When GdPtSi (I41md) is calculated with LDA+U+SOC (remark: other calculations of this phase find no net moment), the total magnetic moment is 7.17 μB per formula unit.
We ran r²SCAN on cubic Laves phase YCo2 (Fd-3m) and found that its total magnetic moment per formula unit is 1.92 μB.